Within PBE0, the Sc_{Zr}–F_{i} center in monoclinic ZrO2 [P21/c] (remark: Sc_Zr–F_i can rearrange into a lower defect; F_i can rearrange into a lower defect) is found to have a binding energy E_b for Sc_{Zr}′ + F_{i}′ → (Sc_{Zr}-F_{i})′′ (positive means attraction) of -0.08 eV. N on O's site next to Nb on Sn's site in rutile SnO2 [P42/mnm] was studied in hybrid DFT (HSE06) (remark: N_O–Nb_Sn(+6) may not be converged; the host may rearrange around N_O–Nb_Sn(+6); N_O(+5) can rearrange into a lower defect; N_O(+5) may not be converged; the host may rearrange around N_O(+5)), where its binding energy E_b for Fermi level at the valence band maximum (positive means attraction) equals -0.27 eV. Within hybrid DFT (HSE06), the F_{O}–Lu_{Hf} center in monoclinic HfO2 is found to have a binding energy E_b for Fermi level at the host's own trapped hole's level (positive means attraction) of 0.11 eV, a binding energy E_b for Fermi level in the middle of the gap (positive means attraction) of 0.50 eV, a binding energy E_b for Fermi level at the conduction band minimum (positive means attraction) of 0.34 eV and a binding energy E_b for neutral defects (positive means attraction) of 5.54 eV. Mg on Hf's site next to Ti on Hf's site in HfZrO4 [Pc] (an ordered alloy) was studied in hybrid DFT (HSE06), where its binding energy E_b for Mg_{Hf}′′ + Ti_{Hf}^× → (Mg_{Hf}-Ti_{Hf})′′ (positive means attraction) equals 0.20 eV, its binding energy E_b for Mg_{Hf}′′ + Ti_{Hf}′ → (Mg_{Hf}-Ti_{Hf})′′′ (positive means attraction) equals -0.22 eV and its binding energy E_b for Mg_{Hf}′′ + Ti_{Hf}′′ → (Mg_{Hf}-Ti_{Hf})′′′′ (positive means attraction) equals -0.51 eV. Within PBE0, Ge on Al's site next to interstitial N in wurtzite AlN [P63mc] (remark: the host may rearrange around Ge_Al–N_i(-4); Ge_Al–N_i(-4) may not be converged) is found to have a binding energy E_b for Ge_{Al}′ + N_{i}′′′ → (Ge_{Al}-N_{i})′′′′ (positive means attraction) of 0.54 eV. Within PBE0, the Y_{Ca}–H_{i} center in CaF2 [Fm-3m] is found to have a binding energy E_b for Y_{Ca}^• + H_{i}′ → (Y_{Ca}-H_{i})^× (positive means attraction) of 0.71 eV. A vacancy of Si next to interstitial O in diamond cubic Si [Fd-3m] was studied in DFT (r2SCAN), where its binding energy E_b for V_{Si}^• + O_{i}^× → (V_{Si}-O_{i})^• (positive means attraction) equals 1.71 eV, its binding energy E_b for V_{Si}^× + O_{i}^× → (V_{Si}-O_{i})^× (positive means attraction) equals 1.87 eV and its binding energy E_b for V_{Si}′ + O_{i}^× → (V_{Si}-O_{i})′ (positive means attraction) equals 1.71 eV. Within hybrid DFT (HSE06), the La_{Al}–H_{i} center in α-Al2O3 (remark: the host may rearrange around La_Al–H_i(+3)) is found to have a binding energy E_b for La_{Al}^•• + H_{i}^• → (La_{Al}-H_{i})^••• (positive means attraction) of -0.15 eV. Within hybrid DFT (HSE06), C on As's site next to In on Ga's site in zinc-blende GaAs [F-43m] is found to have a binding energy E_b for C_{As}′ + In_{Ga}^× → (C_{As}-In_{Ga})′ (positive means attraction) of 0.11 eV. Within hybrid DFT (HSE06), the C_{O}–N_{O} center in α-quartz SiO2 (remark: C_O–N_O(+3) may not be converged; the host may rearrange around C_O–N_O(+3)) is found to have a binding energy E_b for Fermi level at the valence band maximum (positive means attraction) of 3.10 eV. The B_{C}–N_{C} center in 4H-SiC was studied in hybrid DFT (HSE06), where its binding energy E_b for Fermi level at the valence band maximum (positive means attraction) equals 0.03 eV, its binding energy E_b for Fermi level in the middle of the gap (positive means attraction) equals 0.52 eV, its binding energy E_b for Fermi level at the conduction band minimum (positive means attraction) equals 0.52 eV and its binding energy E_b for neutral defects (positive means attraction) equals 3.07 eV. The B_{Si}–Ge_{Si} center in β-Si3N4 was studied in hybrid DFT (HSE06) (remark: some electrons of B_Si–Ge_Si(-3) may be the host's own), where its binding energy E_b for Fermi level at the conduction band minimum (positive means attraction) equals -0.75 eV. The N_{O}–H_{i} center in β-Ga2O3 [C2/m] was studied in DFT (r2SCAN), where its binding energy E_b for N_{O}^•• + H_{i}^• → (N_{O}-H_{i})^••• (positive means attraction) equals -0.57 eV, its binding energy E_b for N_{O}^• + H_{i}^• → (N_{O}-H_{i})^•• (positive means attraction) equals -0.22 eV and its binding energy E_b for N_{O}′ + H_{i}^• → (N_{O}-H_{i})^× (positive means attraction) equals 1.56 eV. Na on Cd's site next to interstitial H in zinc-blende CdTe [F-43m] was studied in hybrid DFT (HSE06), where its binding energy E_b for Fermi level at the valence band maximum (positive means attraction) equals 0.59 eV, its binding energy E_b for Fermi level in the middle of the gap (positive means attraction) equals 0.59 eV, its binding energy E_b for Fermi level at the conduction band minimum (positive means attraction) equals 0.25 eV and its binding energy E_b for neutral defects (positive means attraction) equals 2.10 eV. Sn on Ga's site next to a vacancy of Ga in InGaZnO4 [P2/m] (an ordered alloy) was studied in PBE0 (remark: v_Ga can rearrange into a lower defect), where its binding energy E_b for Sn_{Ga}^• + V_{Ga}′′′ → (Sn_{Ga}-V_{Ga})′′ (positive means attraction) equals 1.43 eV.